Cs3CuF5 (space group P4/mbm)
functional: DFT-PBEsol
total spin moment: 1.00 μB/formula unit

triclinic Mo17O47 (space group P1)
functional: r2SCAN+U
magnetic moment per formula unit: 0.30 μB

tetragonal Cd2Mg4Ba (space group P42/mnm)
functional: DFT (r2SCAN)
total spin moment: 0.00 μB per formula unit

trigonal SrGe2 (space group P-3m1)
functional: DFT (r2SCAN)
total magnetic moment per formula unit: 0.00 μB